SnNbGe<sub>2</sub> (Pmm2, No. 25) was studied in PBEsol, where its unit cell volume (Z = 1) equals 95.77 Å³.